Calculated properties

DFT (r2SCAN) predicts that BaThF₆ (barium thorium fluoride) (P1̄, no. 2) has an energy above hull of 0.0 meV/atom, a cohesive energy of 6.04 eV/atom, a density of 6.18 g/cm³ and a formation energy with spin-orbit coupling of -4.385 eV/atom. When BaThF6 (phase not stated) is measured, the density is 6.7 g/cm³.
DFT (r2SCAN) gives Pm6ZnSi2S14 (P3) (remark: 4f levels left out) an energy above hull of 0.0 meV/atom and a density of 4.73 g/cm³.
r2SCAN+U gives Ni₂PtF₈ (nickel platinum fluoride) (C2/m, no. 12) an energy above hull of 67 meV/atom, a density of 5.95 g/cm³ and a formation energy with spin-orbit coupling of -1.926 eV/atom.
r2SCAN+rVV10 predicts that C10H7O5W (P-1) has an energy above hull of 356 meV/atom, a cohesive energy of 5.42 eV/atom, a density of 2.74 g/cm³ and a formation energy with spin-orbit coupling of -0.368 eV/atom.
DFT (r2SCAN) gives AuInO₂ (gold indium oxide) (R3̄m, no. 166) an energy above hull of 26 meV/atom, a cohesive energy of 4.05 eV/atom, a density of 9.67 g/cm³ and a formation energy with spin-orbit coupling of -1.160 eV/atom.
r2SCAN+U predicts that ZnCoAs₂O₇ (P2₁/c, no. 14) has an energy above hull of 17 meV/atom and a density of 4.78 g/cm³.
DFT (r2SCAN) gives TlBa2(OH)7 (C2/c) an energy above hull of 0.0 meV/atom, a cohesive energy of 4.04 eV/atom, a density of 4.89 g/cm³ and a formation energy with spin-orbit coupling of -1.545 eV/atom.
r2SCAN+U gives Cd₂FeNpO₆ (cadmium iron neptunium oxide) (P1̄, no. 2) an energy above hull of 68 meV/atom, a density of 7.89 g/cm³ and a formation energy with spin-orbit coupling of -2.127 eV/atom.
r2SCAN+U predicts that BaFe(AsO₄)₂ (C2/m, no. 12) has an energy above hull of 65 meV/atom and a density of 4.60 g/cm³.
r2SCAN+rVV10 predicts that Tl₂CuVS₄ (thallium copper vanadium sulfide) (Fddd, no. 70) has an energy above hull of 0.0 meV/atom, a cohesive energy of 3.99 eV/atom, a density of 5.65 g/cm³ and a formation energy with spin-orbit coupling of -0.684 eV/atom.
r2SCAN+rVV10 gives Zn3PI2Br (Pm) an energy above hull of 10 meV/atom, a cohesive energy of 2.45 eV/atom, a density of 4.78 g/cm³ and a formation energy with spin-orbit coupling of -0.591 eV/atom.
DFT (r2SCAN) predicts that CeCuOTe (P21/m) has an energy above hull of 14 meV/atom, a cohesive energy of 5.27 eV/atom, a density of 7.20 g/cm³ and a formation energy with spin-orbit coupling of -2.015 eV/atom.